Measurements on Si0.5Ge0.5 (alloy, amorphous) find an optical gap of 1.45 eV (film, hydrogenated a-Si,Ge:H, about 50 at.% Ge, glow discharge, Tauc plot).
Q: What does r²SCAN give for rhombohedral ordered Si₀.₅Ge₀.₅ [R3̄m] (-0.75% biaxial strain in the (0001) plane)?
A: The calculated electronic band gap is 0.57 eV.

Q: What does WC give for rhombohedral Ba₃Mg₃SbAs₂H₃ [R3]?
A: The calculated electronic band gap is 1.63 eV.

Task: estimate the r2SCAN+rVV10 result for monoclinic Rb₃SmY₂S₆ [C2/m] (remark: 4f levels left out).
Answer: calculated electronic band gap 2.61 eV

Q: What does SCAN+rVV10 give for MoVTe4 [P-3m1]?
A: The calculated electronic band gap is 0.19 eV.